Calculated properties

ZrO$_2$ (zirconia) [#62] was studied in DFT-r2SCAN, where its vibrational entropy (50 K) equals 1.8 J/(mol K), its vibrational entropy (100 K) equals 9.0 J/(mol K), its vibrational entropy (200 K) equals 29.7 J/(mol K), its vibrational entropy (298 K) equals 49.2 J/(mol K), its vibrational entropy (600 K) equals 93.6 J/(mol K) and its vibrational entropy (1000 K) equals 129.9 J/(mol K). In the lab, ZrO2 (phase not stated) shows a standard entropy of 12 cal/(mol K) (298 K).
Mo2MnSnN [P4/mmm] was studied in DFT-r2SCAN, where its energy above hull equals 128 meV/atom, its cohesive energy equals 4.65 eV/atom, its states at Fermi level equals 0.53 per eV per atom, its unenhanced Sommerfeld coefficient equals 6.25 mJ/(mol K²), its density equals 8.99 g/cm³ and its formation energy with spin-orbit coupling equals -0.145 eV/atom.
Within DFT-r2SCAN, MgCoAl$_5$ [#123] is found to have an energy above hull of 56 meV/atom, a cohesive energy of 3.66 eV/atom, a states at Fermi level of 0.35 per eV per atom, an unenhanced Sommerfeld coefficient of 5.81 mJ/(mol K²) and a density of 3.25 g/cm³.
Within r2SCAN+U, MgInCrO$_4$ [#91] is found to have an isochoric heat capacity (50 K) of 12.6 J/(mol K), an isochoric heat capacity (100 K) of 41.3 J/(mol K), an isochoric heat capacity (200 K) of 97.3 J/(mol K), an isochoric heat capacity (298 K) of 129.5 J/(mol K), an isochoric heat capacity (600 K) of 161.0 J/(mol K) and an isochoric heat capacity (1000 K) of 169.4 J/(mol K).
Fe$_{10}$AlB$_3$ [#225] was studied in DFT-r2SCAN, where its energy above hull equals 90 meV/atom, its cohesive energy equals 5.04 eV/atom, its states at Fermi level equals 0.44 per eV per atom, its unenhanced Sommerfeld coefficient equals 14.6 mJ/(mol K²) and its density equals 6.82 g/cm³.
Zr4Ir2Co [R-3m] (at 4 GPa) was studied in PBEsol+DMFT, where its electronic heat capacity coefficient γ equals 24.374 mJ/(mol K²).
Ru3Co5Ni2 [Cm] was studied in PBEsol+DMFT, where its electronic heat capacity coefficient γ equals 88.13 mJ/(mol K²).
Within DFT-PBEsol, ScTe (scandium monotelluride) [#187] is found to have an entropy at 298.15 K of 73.80 J/(mol K).